| formula | space group | case | functional | result |
|---|---|---|---|---|
| Pu₂CrNa₃Te₆ | C2/m | - | r2SCAN+rVV10 | EFG tensor eigenvalue Vzz for Cr -0.40 ×10²¹ V/m²; quadrupole asymmetry parameter for chromium 0.54; unsigned quadrupole coupling constant (QCC) of Cr 1.45 MHz; maximum chromium nuclear quadrupole resonance (NQR) frequency 0.758 MHz |
| NaSb | P2₁/c | - | AMSET without the carriers' screening of phonons (r2SCAN's bands fitted to HSE06's, with spin-orbit coupling) | relative contribution of polar optical phonons to hole scattering in the pure crystal at 600 K 95 %; AMSET p-type PF_best/PF_worst at 600 K and the optimal doping for the best axis 3.9; maximum p-type power factor along the best axis at 600 K from AMSET 16.7 μW/(cm K²); AMSET electrical conductivity at 600 K for a hole concentration of 10¹⁹ cm⁻³ 13 S/cm; hole mobility at p = 10¹⁹ cm⁻³ and 600 K (AMSET) 8 cm²/(V s) |
| MgCdZn4Se2Te4 | C222 | +1.2% shear strain between [100] and [010] | r2SCAN meta-GGA | lowest ω_opt(Γ) (< 0 if imaginary) 43.10 cm⁻¹; ⟨ε∞⟩ 6.883; long-wavelength refractive index n∞ averaged over polarisation directions 2.624 |
| La3PdO6 | R-3 | at 300 K | r2SCAN meta-GGA | median mean free path of heat-carrying phonons 74 nm; v_median of heat-carrying phonons 2.7 km/s; median phonon lifetime (heat-carrying modes) 20 ps |
| MoAlB MAB phase | Cmcm | - | r2SCAN meta-GGA | volume-normalized absorption cross section of a small nanosphere in water (400–700 nm) 6.8 μm²/μm³; volume-normalized absorption cross section of a small nanosphere in water (700–1350 nm) 5.1 μm²/μm³ |
| ZnAu₄Ca₂Si₃ | P4̄m2 | - | r2SCAN meta-GGA | average Bader volume of Ca 13.8 Å3; average Bader volume of Au 25.2 Å3; average Bader volume of Zn 14.2 Å3; average Bader volume of Si 16.1 Å3 |
| CuCa₂Sr₃ | Immm | - | r2SCAN meta-GGA | E_form 0.04 eV atom⁻¹ |
| (010)-oriented ZrHf₃C₂N₂ surface | C2/m | 8.1 Å thick film | HSE06 hybrid DFT | computed band gap 0.00 eV |
| ZnPdLa₃ | C2/m | - | r2SCAN meta-GGA | average Bader volume of La 26.6 Å3; average Bader volume of Pd 29.4 Å3; average Bader volume of Zn 27.9 Å3 |
| hexagonal Pd2Ge | P-62m | - | PET-OMat-S (machine-learned potential) | V/N 15.4 A^3/atom |
| Zn₆Au₆La | Immm | - | r2SCAN meta-GGA | bandwidth of hyperbolic dispersion 0.00 eV; average imaginary part of the interband relative permittivity (800–2500 nm) 61 |
| Al₂ZnPd₄Ca | R3̄m | - | r2SCAN meta-GGA | plasma frequency ωp 5.55 eV; square root of the mean-square Fermi velocity 7.32 ×10⁵ m/s; ρ0λ product 12.7 ×10⁻¹⁶ Ω m²; minimum plasma energy ħω_p 4.47 eV; maximum plasma energy ħω_p 6.02 eV; figure of merit ρλ along the optimal transport axis 11.0 ×10⁻¹⁶ Ω m² |